Computed values

## hexagonal Ga2S3 in P61, +2% biaxial strain in the (0001) plane
DD-r2SCANH results
calculated bandgap: 3.51 eV
experiment: unstrained Ga2S3 (α): optical gap = 3.42 eV (77 K)

## C$_{7}$H$_{7}$N$_{3}$O$_{2}$ in Pc
HSE results
calculated bandgap: 2.14 eV

## SrPb$_{5}$Te$_{6}$ in C2/m
r2SCAN+rVV10 results
calculated bandgap: 1.36 eV

## HfGe3Si2N8 in R3m
HSE results
calculated bandgap: 3.03 eV